According to PET-OMat-S (machine-learned potential), Fe4CoPd5 (P4/mmm) has a volume of the unit cell (Z = 1) of 136.9 Å³.
At the r²SCAN level, SrCaN4 (C2, No. 5) shows a volume of the unit cell of 168.4 Å³ and a number of formula units Z of 2.
According to GGA-PBE, TaAl (Pm-3m, No. 221) has a volume of the unit cell of 33.45 Å³ and a number of formula units Z of 1.
At the GGA-PBEsol level, Zr2N (I41/amd, No. 141) shows a volume of the unit cell (12 atoms) of 192.0 Å³.
At the HSE06 level, GdVO4 (P4/nbm) shows a volume of the unit cell (Z = 2) of 145.1 Å³.
At the r²SCAN level, Cu4GaNbO8 (I-4m2) shows a volume of the unit cell of 318.9 Å³ and a number of atoms in the cell of 28.
At the GGA-PBEsol level, Lu4PdPt3P4 (Fmm2, No. 42) shows a volume of the unit cell of 849.0 Å³ and a number of formula units Z of 4.
According to r²SCAN, ScIn2GaO6 (R3, No. 146) has a volume of the unit cell (hexagonal axes) of 348.0 Å³, a number of atoms in the cell of 30 and a volume per atom of 11.60 Å³.
According to r²SCAN, ordered Ba3Hf0.5Ti1.5O7 (Amm2, No. 38) has a volume of the unit cell (48 atoms) of 702.5 Å³.
According to GGA-PBEsol, ordered In1.5Ga0.5Se3 (R3, No. 146) has a volume of the unit cell (hexagonal axes) of 730.5 Å³ and a number of atoms in the cell of 30.
According to GFN1-xTB (tight binding), Si9C (R3m, No. 160) has a volume of the unit cell (hexagonal axes) of 593.8 Å³ and a number of atoms in the cell of 30.
According to r2SCAN+rVV10, LiSi2P5 (C2/m) has a volume of the unit cell (Z = 4) of 649.3 Å³.